Computed values

In experiments on TiO2 (anatase, I41/amd), the refractive index is 2.6 (at 589 nm, single value). In experiments on TiO2 (phase not stated), the size of the birefringence is 0.287 (single crystal). In experiments on TiO2 (rutile, P42/mnm), the electronic permittivity is 7.
Q: What does GGA-PBEsol give for fluorite TiO2 [Fm-3m]?
A: The ⟨ε∞⟩ is 10.03, the static refractive index n(0) averaged over directions is 3.167 and the ne − no is 0.000.